First-principles data

crystal, symmetry, theory, remark, result
In5NiV2, P4/mbm, DFT (r2SCAN), -, volume of the conventional unit cell 303.5 Å³; number of atoms in the cell 16
Gd4CN2Cl2, P-3m1, r²SCAN+rVV10, -, conventional cell volume (9 atoms) 171.0 Å³
ScSbSe2Te, R3m, PBE+D3(BJ), -, volume of the unit cell (hexagonal axes) 393.5 Å³; number of atoms in the cell 15; volume per atom 26.24 Å³
HgAg2GeS2Te2, C2, DFT (PBEsol), -, unit cell volume (16 atoms) 425.2 Å³; volume per atom 26.58 Å³
Al3MnNi4, Im-3m, SevenNet-l3i5 (machine-learned potential), not the ground state, unit cell volume (Z = 2) 192.1 Å³
Al4In2NAs5, P3m1, GFN1-xTB (tight binding), -, volume of the unit cell (12 atoms) 253.8 Å³
Ba5Ta8Te9, Cmmm, DFT (r2SCAN), -, volume of the conventional unit cell 1377 Å³; number of formula units Z 2; volume per atom 31.30 Å³
FeCr, P4/mmm, DFT (PBE), -, volume of the conventional unit cell (Z = 1) 22.20 Å³; volume per atom 11.10 Å³
PtSn4, Ccce, PET-OMat-S (machine-learned potential), -, volume of the unit cell (Z = 4) 496.8 Å³
Ba(IO3)2·H2O, C2/c, r²SCAN0, -, unit cell volume 710.4 Å³; number of formula units Z 4
Ge3Si2, R3m, DFT (PBE), -, volume of the unit cell (hexagonal axes) 669.6 Å³; number of formula units Z 6
RuZn8Mg31O40, P4/m, DFT (r2SCAN), -, cell volume V (80 atoms) 752.8 Å³